[DFT-LDA] InBiSb2Te6 [R3m]: unit-cell volume (hexagonal axes) = 939.2 Å³, number of atoms in the cell = 30
[MS0] AlInBSb3 [P3m1]: unit-cell volume (Z = 1) = 164.0 Å³, volume per atom = 27.33 Å³
[MACE-MPA-0 (machine-learned potential)] GaAs [P63/mmc]: unit cell volume (4 atoms) = 78.01 Å³
[MACE-MPA-0 (machine-learned potential)] Ge7S5SeTe [R3m] (remark: doubtful: it relaxed to a cell whose proportions differ from the given one's by over 8%): cell volume V (hexagonal axes) = 946.7 Å³, number of formula units Z = 3
[vdW-DF-cx] Na3Ba3SbBi2 [P-62m]: unit cell volume = 320.3 Å³, number of formula units Z = 1
[DFT (PBE)] monoclinic GeP [C2/m]: volume of the conventional unit cell (24 atoms) = 588.0 Å³
[r²SCAN+rVV10] Ge3PbC4 [P-6m2]: unit cell volume (Z = 1) = 137.8 Å³
[r²SCAN+D3] B2 GaRh: cell volume V = 26.70 Å³, number of formula units Z = 1
[vdW-DF2] RbLuRuH6 [F-43m]: conventional cell volume (Z = 4) = 435.4 Å³, volume per atom = 12.09 Å³
[rigid-ion Morse (force field)] TiZrO4 [P-421m]: volume of the conventional unit cell = 139.5 Å³, number of formula units Z = 2, volume per atom = 11.62 Å³
[r2SCAN meta-GGA] Au5Ag [R32]: unit cell volume (hexagonal axes, 18 atoms) = 315.2 Å³
[r2SCAN meta-GGA] RbCsC2 [Pnma]: unit-cell volume (16 atoms) = 467.0 Å³